Simulation summary

crystal, symmetry, functional, result
HgCu2SbS4, I-42m, r²SCAN, unit cell volume (Z = 2) 352.0 Å³
PbZn2SnO6, R3, r²SCAN+rVV10, "unit cell volume (hexagonal axes, Z = 3) 350.4 Å³; volume per atom 11.68 Å³"
Ba2AlTeO6, R-3m, r²SCAN, "unit cell volume (hexagonal axes, Z = 6) 853.2 Å³"
ZnSiPSb, Cc, CHGNet 0.3.0 (machine-learned potential), volume of the unit cell (Z = 4) 377.5 Å³